Simulation summary

According to r²SCAN, iridium-193 Mössbauer spectra of AlIr₅Mg₂P₂ in #127 has a mean isomer shift against Ir metal of -0.48 mm/s.
At the r²SCAN level, the 193Ir Mössbauer spectrum of Y3Ir3Si2 in Pnma shows a mean isomer shift against Ir metal of 1.10 mm/s.
At the r²SCAN level, iridium-193 Mössbauer spectra of AuIr₃La₆ in #11 shows a mean isomer shift against Ir metal of 3.51 mm/s.
At the r²SCAN level, iridium-193 Mössbauer spectra of Ir₁₉Ca₅P₁₂ in #189 shows a mean isomer shift against Ir metal of -0.80 mm/s.
At the r²SCAN level, iridium-193 Mössbauer spectra of Ir₆WZr in #187 shows a mean isomer shift against Ir metal of 0.52 mm/s.
At the r²SCAN level, iridium-193 Mössbauer spectra of ZnIr₂La₄ in #8 shows a mean isomer shift against Ir metal of 2.72 mm/s.
According to r²SCAN, iridium-193 Mössbauer spectra of Ga₃Ir₄HfY₂ in #115 has a mean isomer shift against Ir metal of 0.81 mm/s.